Calculated properties

r²SCAN+rVV10 predicts that As1 Ge1 La2 in Cmcm, orthorhombic has a shear modulus of 38.6 GPa, a tensile modulus of 97.6 GPa, a lateral contraction ratio ν of 0.26, a theoretical density of 6.21 g/cm³, a bulk modulus of elasticity of 67.8 GPa and an elastic anisotropy index Aᵁ of 0.93. r2SCAN predicts that Mg1 Ni1 Pt1 Ti1 in F-43m, cubic has a shear modulus of 51.7 GPa, a tensile modulus of 140 GPa, a lateral contraction ratio ν of 0.35, a theoretical density of 9.30 g/cm³, a bulk modulus of elasticity of 156 GPa and an elastic anisotropy index Aᵁ of 3.0. r²SCAN+U predicts that TaV2O6 in P1 has a shear modulus of 76 GPa and a tensile modulus of 195 GPa. r²SCAN+rVV10 gives Cd3 S1 Te2 in P3m1, trigonal a shear modulus of 14.0 GPa, a tensile modulus of 38.3 GPa, a lateral contraction ratio ν of 0.36, a theoretical density of 5.54 g/cm³, a bulk modulus of elasticity of 47.0 GPa and an elastic anisotropy index Aᵁ of 1.2. r2SCAN predicts that Ag1 Mg8 Zn2 in C2/m, monoclinic has a shear modulus of 25.2 GPa, a tensile modulus of 64.2 GPa, a lateral contraction ratio ν of 0.27, a theoretical density of 3.28 g/cm³, a bulk modulus of elasticity of 46.8 GPa and an elastic anisotropy index Aᵁ of 0.95. r²SCAN+U predicts that Ca1 O3 V1 in P21/c, monoclinic has a shear modulus of 106 GPa and a tensile modulus of 269 GPa. r2SCAN gives Fe6 O12 Te1 in R-3, rhombohedral a shear modulus of 82 GPa and a tensile modulus of 217 GPa. r²SCAN+U predicts that Bi12VO20 in I23 has a shear modulus of 28.7 GPa, a tensile modulus of 72.7 GPa, a lateral contraction ratio ν of 0.27, a theoretical density of 8.86 g/cm³, a bulk modulus of elasticity of 52.3 GPa and an elastic anisotropy index Aᵁ of 0.17. r2SCAN predicts that weberite-type Dy3TaO7 in C2221, orthorhombic has a shear modulus of 89.7 GPa, a tensile modulus of 225 GPa, a lateral contraction ratio ν of 0.26, a theoretical density of 8.89 g/cm³, a bulk modulus of elasticity of 149 GPa and an elastic anisotropy index Aᵁ of 0.33. r2SCAN gives Ba2 Ge3 Pt1 in Fmmm, orthorhombic a shear modulus of 35 GPa and a tensile modulus of 86 GPa. r2SCAN gives Ga2 Y1 in I41/amd, tetragonal a shear modulus of 56.5 GPa, a tensile modulus of 138 GPa, a lateral contraction ratio ν of 0.22, a theoretical density of 6.06 g/cm³, a bulk modulus of elasticity of 83.1 GPa and an elastic anisotropy index Aᵁ of 0.18. r²SCAN+rVV10 gives La4IrTeSe2 in P2/m a shear modulus of 32.6 GPa, a tensile modulus of 83.7 GPa, a lateral contraction ratio ν of 0.29, a theoretical density of 7.23 g/cm³, a bulk modulus of elasticity of 64.9 GPa and an elastic anisotropy index Aᵁ of 1.0. r2SCAN predicts that Ge3 Ru4 Sc1 in I4/mmm, tetragonal has a shear modulus of 91.4 GPa, a tensile modulus of 240 GPa, a lateral contraction ratio ν of 0.32, a theoretical density of 9.86 g/cm³, a bulk modulus of elasticity of 217 GPa and an elastic anisotropy index Aᵁ of 0.51. r²SCAN+rVV10 gives Al1 B2 O6 Y1 in Ibam, orthorhombic a shear modulus of 53.3 GPa and a tensile modulus of 141 GPa. r2SCAN predicts that Ga2 Mg1 Pd1 in Cmcm, orthorhombic has a shear modulus of 28.3 GPa, a tensile modulus of 77.0 GPa, a lateral contraction ratio ν of 0.36, a theoretical density of 6.63 g/cm³, a bulk modulus of elasticity of 92.9 GPa and an elastic anisotropy index Aᵁ of 2.0. r2SCAN predicts that Al9 Ca1 La2 in R-3m, rhombohedral has a shear modulus of 31.1 GPa, a tensile modulus of 81.0 GPa, a lateral contraction ratio ν of 0.30, a theoretical density of 3.69 g/cm³, a bulk modulus of elasticity of 67.9 GPa and an elastic anisotropy index Aᵁ of 1.4. r2SCAN gives As1 Hf1 Pd1 in P-62m, hexagonal a shear modulus of 51.7 GPa, a tensile modulus of 140 GPa, a lateral contraction ratio ν of 0.35, a theoretical density of 11.7 g/cm³, a bulk modulus of elasticity of 158 GPa and an elastic anisotropy index Aᵁ of 0.25. r2SCAN predicts that Cs1 H2 Pd1 in Cmcm, orthorhombic has a shear modulus of 6.5 GPa, a tensile modulus of 17.7 GPa, a lateral contraction ratio ν of 0.36, a theoretical density of 4.50 g/cm³, a bulk modulus of elasticity of 19.0 GPa and an elastic anisotropy index Aᵁ of 13. r2SCAN predicts that Ag4 Ba2 Bi1 Sn3 in P-4m2, tetragonal has a shear modulus of 16.5 GPa, a tensile modulus of 44.8 GPa, a lateral contraction ratio ν of 0.36, a theoretical density of 7.67 g/cm³ and a bulk modulus of elasticity of 52.8 GPa. r2SCAN gives O8 Sn3 Zn2 in P63mc, hexagonal a shear modulus of 53.6 GPa, a tensile modulus of 143 GPa, a lateral contraction ratio ν of 0.33, a theoretical density of 6.49 g/cm³, a bulk modulus of elasticity of 130 GPa and an elastic anisotropy index Aᵁ of 1.7. r2SCAN predicts that La1 Pd1 in Cmcm, orthorhombic has a shear modulus of 17.6 GPa, a tensile modulus of 48.6 GPa, a lateral contraction ratio ν of 0.38, a theoretical density of 7.95 g/cm³, a bulk modulus of elasticity of 70.3 GPa and an elastic anisotropy index Aᵁ of 0.57. r²SCAN+U predicts that Fe1 Mg2 O6 W1 in P21/c, monoclinic has a shear modulus of 71.5 GPa, a tensile modulus of 184 GPa, a lateral contraction ratio ν of 0.29, a theoretical density of 6.05 g/cm³, a bulk modulus of elasticity of 139 GPa and an elastic anisotropy index Aᵁ of 0.40. r2SCAN predicts that Al8 Mn4 Nb1 in I4/mmm, tetragonal has a shear modulus of 77 GPa and a tensile modulus of 188 GPa. r2SCAN predicts that Cu1 Ru4 Zr5 in P4/mmm, tetragonal has a shear modulus of 76.2 GPa, a tensile modulus of 200 GPa, a lateral contraction ratio ν of 0.31, a theoretical density of 8.86 g/cm³, a bulk modulus of elasticity of 174 GPa and an elastic anisotropy index Aᵁ of 0.25. r2SCAN gives rock salt lanthanum monoxide a shear modulus of 66 GPa and a tensile modulus of 170 GPa. r²SCAN+rVV10 predicts that Ru(CO)6(BF4)2 in I4/m has a shear modulus of 11.4 GPa, a tensile modulus of 28.3 GPa, a lateral contraction ratio ν of 0.24, a theoretical density of 2.56 g/cm³, a bulk modulus of elasticity of 18.1 GPa and an elastic anisotropy index Aᵁ of 0.31. r2SCAN gives Ag1 Pd1 Sb2 Sr1 in P4/nmm, tetragonal a shear modulus of 21.6 GPa, a tensile modulus of 58.7 GPa, a lateral contraction ratio ν of 0.36, a theoretical density of 7.35 g/cm³, a bulk modulus of elasticity of 69.5 GPa and an elastic anisotropy index Aᵁ of 0.06. r²SCAN+rVV10 predicts that Ba1 Pb1 Sn1 in P63mc, hexagonal has a shear modulus of 20 GPa and a tensile modulus of 50 GPa. r2SCAN predicts that Mg1 Mo4 O14 Sr1 in P-1, triclinic has a shear modulus of 20 GPa and a tensile modulus of 48 GPa. r²SCAN+U+rVV10 gives Ba1 Co1 O6 Te1 in P312, trigonal a shear modulus of 46 GPa and a tensile modulus of 122 GPa. r2SCAN predicts that Ba1 Ge2 Mg4 in P42/mnm, tetragonal has a shear modulus of 31.2 GPa, a tensile modulus of 76.4 GPa, a lateral contraction ratio ν of 0.23, a theoretical density of 3.72 g/cm³, a bulk modulus of elasticity of 46.3 GPa and an elastic anisotropy index Aᵁ of 0.07. r2SCAN gives Fe8 Mg1 Nb3 in R3m, rhombohedral a shear modulus of 91.3 GPa, a tensile modulus of 227 GPa, a lateral contraction ratio ν of 0.24, a theoretical density of 7.63 g/cm³, a bulk modulus of elasticity of 148 GPa and an elastic anisotropy index Aᵁ of 0.16.